TiCoRhAl (F-43m) was studied in r2SCAN + SOC, where its magnetocrystalline anisotropy K equals -0.49 MJ/m³ and its magnetic anisotropy energy (MAE) equals -0.16 meV per magnetic atom. Within r2SCAN + SOC, V2Te3 (C2/m) is found to have a magnetocrystalline anisotropy K of 1.33 MJ/m³ and a magnetic anisotropy energy (MAE) of 0.50 meV per magnetic atom.